* trigonal chromium sesquisulfide, (2-1-14) surface, outermost layer 3 S, subsurface 4 Cr, from the bulk band edges: r²SCAN surface ionization energy 5.94 eV
* monoclinic strontium metaniobate, (001) surface, outermost layer 2 O, subsurface Sr, from the bulk band edges: HSE06 surface ionization energy 7.63 eV
* rhombohedral TlCaTeI [R3m], two-dimensional structure, number of layers: 1: r²SCAN+rVV10 (remark: doubtful) surface ionization energy 6.28 eV
* hexagonal RuO3 (ruthenium trioxide) [P6322], (11-20) surface, thickness t = 4.7 Å: HSE06 surface ionization energy 6.85 eV
* tetragonal CaSr2SbN [P4/mmm], (110) surface, outermost layer a half layer of Sr, subsurface CaSbN, from the bulk band edges: r²SCAN+rVV10 (remark: The ionisation energy lies outside the usual range, so it may be wrong) surface ionization energy 1.56 eV
* alpha-yttrium pyrosilicate [P-1], (010) surface, outermost layer O (out of 3 O), subsurface O, 2 O (out of 3 O) and Si, from the bulk band edges: HSE06 surface ionization energy 8.39 eV
* tetragonal Ti2MnO4 [I41/a], (110) surface, outermost layer a half layer of Mn, subsurface O, from the bulk band edges: HSE06 surface ionization energy 4.39 eV
* Ba4CaS5 [R-3m], (10-17) surface, ending in half a plane of S over Ba, S, Ba, S and Ca, from the bulk band edges: HSE06 surface ionization energy 5.09 eV